When ZnAl2GeN4 (I-4) (temperature: 600, doping: 21) is calculated with a constant relaxation time in r2SCAN with spin-orbit coupling, the thermoelectric power for 10²¹ holes/cm³ at 600 K assuming a constant relaxation time is 227 uV/K.